Simulation summary

Within r2SCAN, orthorhombic BaHgGe2O6 [Pbcn] is found to have a total spin moment of 0.00 μB per formula unit.
Within r2SCAN, cubic intermetallic LiBe [Fd-3m] is found to have a net magnetic moment of 0.00 μB per formula unit.
Within r2SCAN, tetragonal intermetallic Er2RuIr [P4/mmm] (remark: 4f moments left out) is found to have a magnetic moment per formula unit of 0.00 μB.
hexagonal intermetallic Ta2Fe3Co [P63/mmc] was studied in PBEsol, where its total magnetic moment per formula unit equals 2.39 μB.
tetragonal Zn2CoF6 (zinc cobalt fluoride) [P-421m] was studied in r2SCAN+U, where its magnetic moment per formula unit equals 0.00 μB.
tetragonal Lu3UN4 (lutetium uranium nitride) [I4/mmm] was studied in r2SCAN, where its magnetic moment equals 0.00 μB per formula unit.
rhombohedral Ba3Rh2RuO9 (barium rhodium ruthenium oxide) [R3m] was studied in r2SCAN, where its magnetic moment equals 2.00 μB/formula unit.
Zr5TaN5H2 [R3m] was studied in r2SCAN, where its total magnetic moment per formula unit equals 0.00 μB.
hexagonal YMn3CoB (yttrium manganese cobalt boride) [P6/mmm] was studied in r2SCAN, where its total moment μ_tot equals 9.98 μB per formula unit.
Within r2SCANh, BiTh2ON [Cmme] is found to have a total magnetic moment of 0.00 μB per formula unit.
orthorhombic intermetallic YSc5Ni2 [Cmcm] was studied in r2SCAN, where its total magnetic moment equals 0.00 μB/formula unit.
Within PBE, rhombohedral In2W3O12 (indium tungsten oxide) [R3] is found to have a net magnetic moment of 0.00 μB per formula unit.
rhombohedral InSb (indium antimonide) [R-3m] was studied in r2SCAN+rVV10, where its total magnetization per formula unit equals 0.00 μ_B.
Within PBEsol, orthorhombic intermetallic FePt2Mn [Pmmm] (remark: not the ground state) is found to have a magnetic moment per formula unit of 7.02 μB.
orthorhombic RbYMnTe3 (rubidium yttrium manganese telluride) [Cmcm] was studied in r2SCAN+rVV10, where its net magnetic moment equals 0.00 μB per formula unit.
Within PBEsol, Li2MgGa2 [R-3m] is found to have a net moment per formula unit of 0.00 μB.